DFT results

## CaCo<sub>2</sub>AsP (No. 107)
PBEsol+DMFT results
Sommerfeld coefficient γ: 25.460 mJ/(mol K²)

## Pt<sub>6</sub>GaSn (No. 123)
r2SCAN results
energy above the convex hull: 3 meV atom⁻¹
atomisation energy per atom: 5.46 eV atom⁻¹
DOS(E<sub>F</sub>): 0.48 per eV per atom
bare electronic specific heat coefficient γ: 8.96 mJ/(mol K²)
mass density: 18.07 g/cm^3
DFT+SOC formation energy: -0.399 eV atom⁻¹

## FeCu3 (P4/mmm)
r2SCAN results
energy above the convex hull: 76 meV atom⁻¹
atomisation energy per atom: 4.01 eV atom⁻¹
DOS(E<sub>F</sub>): 0.45 per eV per atom
bare electronic specific heat coefficient γ: 4.24 mJ/(mol K²)
mass density: 8.80 g/cm^3

## La<sub>2</sub>GaSi (No. 38)
r2SCAN results
energy above the convex hull: 0.0 meV atom⁻¹
atomisation energy per atom: 4.62 eV atom⁻¹
DOS(E<sub>F</sub>): 0.50 per eV per atom
bare electronic specific heat coefficient γ: 4.72 mJ/(mol K²)
mass density: 5.76 g/cm^3

## Nb<sub>3</sub>W<sub>2</sub>Mo<sub>2</sub> (No. 166)
r2SCAN results
energy above the convex hull: 15 meV atom⁻¹
atomisation energy per atom: 6.73 eV atom⁻¹
DOS(E<sub>F</sub>): 0.47 per eV per atom
bare electronic specific heat coefficient γ: 7.70 mJ/(mol K²)
mass density: 12.02 g/cm^3
DFT+SOC formation energy: -0.081 eV atom⁻¹

## CaSO<sub>4</sub> (No. 14)
a learned potential, harmonic, at constant volume, without any electrons' part, on a structure that the potential relaxed and DFT didn't results
harmonic heat capacity at 298 K by a learned potential: 97.2 J/(mol K)
observed: CaSO4 (Cmcm): heat capacity 99.7 J/(mol K) (298.15 K)

## VWZr2C4 (R-3m)
PBEsol+DMFT results
Sommerfeld coefficient γ: 8.568 mJ/(mol K²)

## SrSn<sub>3</sub> (No. 99)
r2SCAN results
energy above the convex hull: 53 meV atom⁻¹
atomisation energy per atom: 3.29 eV atom⁻¹
DOS(E<sub>F</sub>): 0.25 per eV per atom
bare electronic specific heat coefficient γ: 2.36 mJ/(mol K²)
mass density: 6.13 g/cm^3
DFT+SOC formation energy: -0.400 eV atom⁻¹

## LaYPd3 (Cmcm)
r2SCAN results
energy above the convex hull: 54 meV atom⁻¹
atomisation energy per atom: 4.92 eV atom⁻¹
DOS(E<sub>F</sub>): 0.56 per eV per atom
bare electronic specific heat coefficient γ: 6.60 mJ/(mol K²)
mass density: 8.05 g/cm^3

## ZrPd<sub>6</sub>In<sub>5</sub> (No. 71)
r2SCAN results
energy above the convex hull: 35 meV atom⁻¹
atomisation energy per atom: 4.14 eV atom⁻¹
DOS(E<sub>F</sub>): 0.34 per eV per atom
bare electronic specific heat coefficient γ: 9.6 mJ/(mol K²)
mass density: 10.23 g/cm^3

## Ca<sub>2</sub>Cu<sub>5</sub>Zn<sub>12</sub> (No. 166)
r2SCAN results
energy above the convex hull: 3 meV atom⁻¹
atomisation energy per atom: 2.38 eV atom⁻¹
DOS(E<sub>F</sub>): 0.30 per eV per atom
bare electronic specific heat coefficient γ: 13.3 mJ/(mol K²)
mass density: 6.88 g/cm^3

## AlTa<sub>4</sub>S<sub>8</sub> (No. 194)
r2SCAN results
energy above the convex hull: 0.0 meV atom⁻¹
atomisation energy per atom: 5.81 eV atom⁻¹
DOS(E<sub>F</sub>): 0.25 per eV per atom
bare electronic specific heat coefficient γ: 7.7 mJ/(mol K²)
mass density: 7.20 g/cm^3
DFT+SOC formation energy: -1.257 eV atom⁻¹

## Ba<sub>2</sub>Ir<sub>3</sub>RhGa<sub>10</sub> (No. 8)
PBEsol+DMFT results
Sommerfeld coefficient γ: 14.58 mJ/(mol K²)

## Co<sub>3</sub>Ga (No. 221), biaxially strained by +1% in the (001) plane
PBEsol+DMFT results
Sommerfeld coefficient γ: 48.48 mJ/(mol K²)

## Zn<sub>0.56</sub>Ga<sub>0.26</sub>Sn<sub>0.18</sub>O<sub>1.31</sub> glass
r²SCAN+rVV10 results
remark: a learned potential made the glass
S<sub>vib</sub> at T = 300 K: 2.57 k_B per atom
zero-point energy: 63.7 meV atom⁻¹

## FrRb2As (Cmcm)
r²SCAN+rVV10 results
energy above the convex hull: 34 meV atom⁻¹
DOS(E<sub>F</sub>): 0.12 per eV per atom
bare electronic specific heat coefficient γ: 1.16 mJ/(mol K²)
mass density: 4.08 g/cm^3
DFT+SOC formation energy: -0.383 eV atom⁻¹

## Ni<sub>2</sub>Pd<sub>6</sub>Ag (No. 187)
r2SCAN results
energy above the convex hull: 83 meV atom⁻¹
atomisation energy per atom: 4.04 eV atom⁻¹
DOS(E<sub>F</sub>): 0.65 per eV per atom
bare electronic specific heat coefficient γ: 13.86 mJ/(mol K²)
mass density: 10.88 g/cm^3

## Ta5Nb7 (Cmmm)
r2SCAN results
energy above the convex hull: 3 meV atom⁻¹
atomisation energy per atom: 7.07 eV atom⁻¹
DOS(E<sub>F</sub>): 1.35 per eV per atom
bare electronic specific heat coefficient γ: 38.2 mJ/(mol K²)
mass density: 11.94 g/cm^3
DFT+SOC formation energy: -0.004 eV atom⁻¹

## La<sub>4</sub>N<sub>2</sub>Se<sub>2</sub>S (No. 12)
r2SCAN results
heat capacity C<sub>v</sub> at 50 K: 74.7 J/(mol K)
heat capacity C<sub>v</sub> at 100 K: 137.7 J/(mol K)
heat capacity C<sub>v</sub> at 200 K: 185.4 J/(mol K)
heat capacity C<sub>v</sub> at 298 K: 203.4 J/(mol K)
heat capacity C<sub>v</sub> at 600 K: 218.7 J/(mol K)
heat capacity C<sub>v</sub> at 1000 K: 222.3 J/(mol K)

## Sr<sub>2</sub>MgAu<sub>4</sub>Si<sub>3</sub> (No. 115)
r2SCAN results
energy above the convex hull: 41 meV atom⁻¹
atomisation energy per atom: 3.87 eV atom⁻¹
DOS(E<sub>F</sub>): 0.42 per eV per atom
bare electronic specific heat coefficient γ: 10.0 mJ/(mol K²)
mass density: 8.66 g/cm^3
DFT+SOC formation energy: -0.598 eV atom⁻¹

## Mg2Sc2Ti (I4/mmm)
PBEsol+DMFT results
Sommerfeld coefficient γ: 11.170 mJ/(mol K²)

## Sc<sub>3</sub>FePd<sub>12</sub> (No. 123)
r2SCAN results
energy above the convex hull: 8 meV atom⁻¹
atomisation energy per atom: 4.80 eV atom⁻¹
DOS(E<sub>F</sub>): 0.55 per eV per atom
bare electronic specific heat coefficient γ: 20.8 mJ/(mol K²)
mass density: 9.91 g/cm^3

## SrAgGa<sub>3</sub> (No. 63)
r2SCAN results
energy above the convex hull: 0.0 meV atom⁻¹
atomisation energy per atom: 3.06 eV atom⁻¹
DOS(E<sub>F</sub>): 0.32 per eV per atom
bare electronic specific heat coefficient γ: 3.80 mJ/(mol K²)
mass density: 6.31 g/cm^3

## TiVBi (I4/mmm)
r²SCAN+rVV10 results
energy above the convex hull: 112 meV atom⁻¹
atomisation energy per atom: 4.20 eV atom⁻¹
DOS(E<sub>F</sub>): 0.72 per eV per atom
bare electronic specific heat coefficient γ: 5.07 mJ/(mol K²)
mass density: 7.87 g/cm^3
DFT+SOC formation energy: -0.045 eV atom⁻¹